Simulation summary

Q: What does r²SCAN + SOC give for AlSiO3(OH) [P21/c]?
A: The r2SCAN Eg w/ SOC is 6.90 eV.

Q: What does r²SCAN + SOC give for ordered Hg0.25Cd0.75Te [P-4m2]?
A: The r2SCAN Eg w/ SOC is 0.49 eV.
Experiment gives Hg0.25Cd0.75Te (alloy, F-43m) an optical gap of 1.03 eV (film, electrodeposited, annealed at 300 C, optical absorption).

Q: What does r²SCAN + SOC give for Ba3In2(HPO3)6 [R-3]?
A: The r2SCAN Eg w/ SOC is 5.83 eV.

Task: estimate the r²SCAN + SOC result for C10H5Cl4NS2 [P2_1].
Answer: r2SCAN Eg w/ SOC 2.76 eV

Task: estimate the r²SCAN + SOC result for KY(SeO4)2 [C2/m].
Answer: r2SCAN Eg w/ SOC 4.81 eV

Task: estimate the r²SCAN + SOC result for Sr6Te5Se [C2/m].
Answer: r2SCAN Eg w/ SOC 1.91 eV

Q: What does r²SCAN + SOC give for K6Ti2OS6 [P2_1/c]?
A: The r2SCAN Eg w/ SOC is 2.84 eV.

Q: What does r²SCAN + SOC give for ZnIn2Se2S2 [C2]?
A: The r2SCAN Eg w/ SOC is 1.63 eV.

Q: What does r²SCAN + SOC give for Cs2SeBr4Cl2 [I4/mmm]?
A: The r2SCAN Eg w/ SOC is 1.96 eV.

Task: estimate the r²SCAN + SOC result for Al(NO3)(SeO4)·7H2O [P-1].
Answer: r2SCAN Eg w/ SOC 4.40 eV

Q: What does r²SCAN + SOC give for C20H38N2O8 [P-1]?
A: The r2SCAN Eg w/ SOC is 5.22 eV.

Q: What does r²SCAN + SOC give for C2H10Ce2F10N2 [C2/c]?
A: The r2SCAN Eg w/ SOC is 2.51 eV.

Q: What does r²SCAN + SOC give for C6H4HgN4S2 [C2/c]?
A: The r2SCAN Eg w/ SOC is 2.50 eV.

Task: estimate the r²SCAN + SOC result for C2H5K2NO5S2 [P2_1/c].
Answer: r2SCAN Eg w/ SOC 4.68 eV

Q: What does r²SCAN + SOC give for Ag2Zn(SCN)4 [C2/c]?
A: The r2SCAN Eg w/ SOC is 3.44 eV.